Simulation summary

At the r2SCAN level, Fe14AlGe (Cmmm, #65) shows a unit cell volume (Z = 2) of 382.1 Å³ and a volume per atom of 11.94 Å³.
According to r2SCAN, Pt3Ga2S2 (R-3m) has a unit cell volume (hexagonal axes, Z = 3) of 363.3 Å³ and a volume per atom of 17.30 Å³.
At the PBE+D3(BJ)-ATM+SOC level, ScTa (P-3m1) shows a unit cell volume of 79.98 Å³ and a number of formula units Z of 2.
At the HSE12 level, Cs2AlH5 (P4/mmm, #123) shows a unit cell volume of 157.7 Å³ and a number of formula units Z of 1.
According to r2SCAN, W3TaNb2Pt6 (C2/m, #12) has a unit cell volume of 377.4 Å³ and a number of formula units Z of 2.
According to r²SCAN+rVV10, Cu3Sn2O5 (P4/nmm, #129) has a unit cell volume of 255.2 Å³ and a number of formula units Z of 2.
According to r2SCAN, K6SrBr8 (Fm-3m, #225) has a unit cell volume (60 atoms) of 2312 Å³ and a volume per atom of 38.54 Å³.
At the EAM (force field) level, Co2PdNi4 (R-3m, #166) shows a unit cell volume (hexagonal axes) of 245.0 Å³ and a number of atoms in the cell of 21.
At the PBEsol level, GeSi8C (R3m, #160) shows a unit cell volume (hexagonal axes, Z = 3) of 548.4 Å³.
According to optB88-vdW, orthorhombic silicon disulfide has a unit cell volume (Z = 4) of 289.6 Å³.
According to PBEsol, Sc3PdPt2Sn3 (P-62m, #189) has a unit cell volume (Z = 1) of 170.8 Å³.
At the r²SCAN+rVV10 level, In3Se2S2 (C2/m, #12) shows a unit cell volume (Z = 4) of 706.4 Å³.